Calculated properties

formula  symmetry  system  theory  result
K₂Th₂SnTe₆  C2/m  -  r²SCAN+rVV10  calculated min. direct gap 1.93 eV; calculated band gap with SOC 1.74 eV
MgGa₂GeO₆  P2₁/c  -  r2SCAN meta-GGA  density 5.18 g/cm3; decomposition energy (negative if stable) 9 meV per atom; E_coh 5.04 eV atom⁻¹
Ba₂SnVO₆  I4/mmm  -  r²SCAN+U  mean V spin magnetic moment including the spin polarization it induces 1 μ_B
Mg₄P₆ON₁₂  I-43m  -  r2SCAN meta-GGA  strongest infrared line wavenumber 1031 1/cm; intensity of the strongest infrared line 12535 km/mol; summed IR intensity ΣI_IR 27080 km/mol; highest longitudinal-optic (LO) polar mode frequency 1178 1/cm
Hf₂Zr₂Ni₂In₅  P2/m  -  r2SCAN meta-GGA  Hf 5d PDOS at E_F (states/eV/Hf atom) 0.63; Zr 4d PDOS at E_F (states/eV/Zr atom) 0.88; Ni 3d PDOS at E_F (states/eV/Ni atom) 0.46; In 5s PDOS at E_F (states/eV/In atom) 0.017; In 5p PDOS at E_F (states/eV/In atom) 0.16
Ba₃ThSe₅S₂  Imm2  phosphorus atom occupying a sulfur lattice site  r²SCAN+rVV10 with HSE06 band edges  number of unpaired electrons in the +3 charge state 0.00; number of unpaired electrons in the +1 charge state 0.00; number of unpaired electrons in the 0 charge state 1; number of unpaired electrons in the -1 charge state 0.00
FeCoGa  P-3m1  -  r2SCAN meta-GGA  formation energy per atom -0.1 eV atom⁻¹
HfSe2  P63mc  -  r²SCAN+rVV10  lowest zone-centre optic mode frequency (negative when imaginary) 16.82 1/cm